Computed values

At the DFT-PBEsol level, ceria (CeO2) (space group Fm-3m, cubic) (+2% uniaxial strain along [111], other dimensions held) (remark: doubtful) shows a directionally averaged hole effective mass (harmonic mean) of 1.390 mₑ.
According to r2SCAN+rVV10, vysotskite (PdS) (space group P42/m) has a heat of formation of -0.47 eV/atom. As measured, it has a formation enthalpy of -18 kcal/mol (298 K).
According to DFT-r2SCAN, WNbC2 (space group P-6m2) has a room-temperature resistivity of 31.3 μΩ-cm.
At the r2SCAN+rVV10 level, CuCa2PBr2 (space group P6_3/mmc, hexagonal) shows a net spin moment of 0.00 μB per atom.